First-principles data

crystal, space group, case, method, result
Gd3MnGaS7, P6_3, calculated at 600 K, r2SCAN, lattice contribution to the thermal conductivity 0.97 W/m-K; isotopically pure κ_ph 0.98 W/m-K; lattice thermal conductivity at a grain size of 100 nm 0.81 W/m-K; lattice contribution to the thermal diffusivity 0.51 mm²/s; constant-volume heat capacity 1.91 MJ/(m³ K); heat-capacity-weighted relative anharmonic linewidth (% of phonon frequency) 5.3
Fe2HfSb, P6_3/mmc, -, r²SCAN + SOC, orbital magnetic moment of iron with spins along c 0.066 Bohr magnetons; orbital magnetic moment of hafnium with spins along c -0.008 Bohr magnetons; orbital moment μ_L of Fe with magnetisation parallel to [120] 0.069 Bohr magnetons